At the r2SCAN+rVV10 level, the cesium iridium germanide CsIrGe (space group P4/nmm, tetragonal) shows a cell volume of 211.4 Å³, a number of atoms in the cell of 6 and a volume per atom of 35.24 Å³.

At the r2SCAN level, ordered HfSb0.5As0.5 (space group P-6m2, hexagonal) shows a cell volume (4 atoms) of 89.48 Å³.

At the r2SCAN+rVV10 level, Ta5C2PCl (space group P-3m1, trigonal) shows a cell volume (Z = 2) of 264.6 Å³.

At the r2SCAN level, Ga2SiN3 (space group C2/m, monoclinic) shows a cell volume of 280.6 Å³ and a number of atoms in the cell of 24.